{"formula": "WMo3As8Te8", "sg": "P3m1", "xc": "r2SCAN+rVV10", "mass density [g/cm³]": 6.70, "formation energy ΔE_cp relative to the most competing phases [meV per atom]": 17, "energy of cohesion [eV/atom]": 3.67}